formula & space group & system & theory & result \\
\hline
CaFeGaO4 & Cmcm & - & PBEsol+DMFT & largest paramagnetic-state d-shell local moment at long times 4.689 Bohr magnetons; largest equal-time local magnetic moment of any d shell 4.718 Bohr magnetons \\
tetragonal intermetallic YMn2Co2 & I4/mmm, no. 139 & +1% biaxial strain in the (110) plane & PBEsol+DMFT & largest paramagnetic-state d-shell local moment at long times 3.301 Bohr magnetons; largest equal-time local magnetic moment of any d shell 3.519 Bohr magnetons \\
monoclinic barium copper manganese sulfide (BaCuMnS3) & P2_1/m, no. 11 & - & PBEsol+DMFT & largest paramagnetic-state d-shell local moment at long times 3.819 Bohr magnetons; largest equal-time local magnetic moment of any d shell 3.952 Bohr magnetons \\
NbIrGa5 & P4/mmm & - & PBEsol+DMFT & largest paramagnetic-state d-shell local moment at long times 0.247 Bohr magnetons; largest equal-time local magnetic moment of any d shell 1.758 Bohr magnetons; QP mass enhancement 1.102 \\
beta-As2Te3 & R-3m & Pd substituting for Te (3-fold site), 1 in 21 & PBEsol+DMFT & largest paramagnetic-state d-shell local moment at long times 0.003 Bohr magnetons; largest equal-time local magnetic moment of any d shell 0.703 Bohr magnetons \\
FePd2Pt5 & I4/mmm & at 1.5 GPa & PBEsol+DMFT & largest paramagnetic-state d-shell local moment at long times 2.925 Bohr magnetons; largest equal-time local magnetic moment of any d shell 3.067 Bohr magnetons \\
tetragonal tantalum cobalt boride (TaCo2B2) & I4/mmm, no. 139 & - & PBEsol+DMFT & largest paramagnetic-state d-shell local moment at long times 0.088 Bohr magnetons; largest equal-time local magnetic moment of any d shell 1.422 Bohr magnetons; QP mass enhancement 1.210 \\
monoclinic intermetallic MnAu6Ag2 & C2/m, no. 12 & +2.4% biaxial strain in the (100) plane & PBEsol+DMFT & largest paramagnetic-state d-shell local moment at long times 3.951 Bohr magnetons; largest equal-time local magnetic moment of any d shell 4.026 Bohr magnetons \\
tetragonal intermetallic TaMnGa & I4mm, no. 107 & - & PBEsol+DMFT & largest paramagnetic-state d-shell local moment at long times 0.803 Bohr magnetons; largest equal-time local magnetic moment of any d shell 2.052 Bohr magnetons; QP mass enhancement 1.590 \\
tetragonal yttrium manganese aluminum carbide (YMn2Al2C) & P4/mmm, no. 123 & neutral Mn-site vacancy (V_Mn), 24-atom cell & PBEsol+DMFT & largest paramagnetic-state d-shell local moment at long times 1.898 Bohr magnetons; largest equal-time local magnetic moment of any d shell 2.540 Bohr magnetons \\
Fe5Pt4Mn & P4/mmm & - & PBEsol+DMFT & largest paramagnetic-state d-shell local moment at long times 2.890 Bohr magnetons; largest equal-time local magnetic moment of any d shell 3.276 Bohr magnetons \\
MgCrH6 & R-3 & - & PBEsol+DMFT & largest paramagnetic-state d-shell local moment at long times 2.246 Bohr magnetons; largest equal-time local magnetic moment of any d shell 2.739 Bohr magnetons \\